With DFT (r2SCAN), we obtain for ordered ZnSn0.75Ge0.25N2 (space group P1, #1) a unit cell volume (16 atoms) of 206.7 Å³.
Calculations on Ba3NiSb2O9 (space group P-3m1, #164) with r²SCAN+U yield a unit cell volume of 204.0 Å³ and a number of formula units Z of 1.
Calculations on Ca4Cu3Mn2O4S4 (space group Ibam, #72) with DFT (r2SCAN) yield a cell volume V of 1012 Å³ and a number of formula units Z of 4.
Calculations on TiTcPdAl (space group F-43m, #216) with vdW-DF2 yield a unit-cell volume (16 atoms) of 252.1 Å³.